According to DFT (r2SCAN), CoGeF4 [C2/c] (at 3 GPa) has a total magnetic moment per atom of 0.50 Bohr magnetons per atom.
At the r²SCAN+rVV10 level, cesium calcium iodide (Cs₂CaI₄) [I4/mmm, no. 139] shows a total magnetic moment per atom of 0.00 Bohr magnetons per atom.
At the r²SCAN+U level, lithium nickel oxide [C2/m, no. 12] shows a total magnetic moment per atom of 0.00 Bohr magnetons per atom.
At the r²SCAN+U level, Ti₄GeV₂O₁₅ [C2/c, no. 15] shows a total magnetic moment per atom of 0.00 Bohr magnetons per atom.
According to r²SCAN+rVV10, Hf2TeSe3 [C2/m] has a total magnetic moment per atom of 0.00 Bohr magnetons per atom.
At the DFT (r2SCAN) level, intermetallic Cu₅Ag₄ [I4/mmm, no. 139] shows a total magnetic moment per atom of 0.00 Bohr magnetons per atom.
At the r²SCANh level, Si₄C₃ [I2₁3, no. 199] shows a total magnetic moment per atom of 0.00 Bohr magnetons per atom.
According to hybrid DFT (HSE06), alpha-Al2O3 [R-3c] has a total magnetic moment per atom of 0.00 Bohr magnetons per atom.
At the DFT (r2SCAN) level, zirconium chromium boride (Zr₂CrB₆) [P6/mmm, no. 191] shows a total magnetic moment per atom of 0.25 Bohr magnetons per atom.
According to DFT (r2SCAN), RaYbSi₄N₇ [P6₃mc, no. 186] has a total magnetic moment per atom of 0.00 Bohr magnetons per atom.
At the r²SCAN+rVV10 level, Ag₂CuO(SeO₃) [P1̄, no. 2] shows a total magnetic moment per atom of 0.00 Bohr magnetons per atom.
At the r²SCAN+rVV10 level, magnesium beryllium telluride (MgBeTe₂) [P4₁2₁2, no. 92] shows a total magnetic moment per atom of 0.00 Bohr magnetons per atom.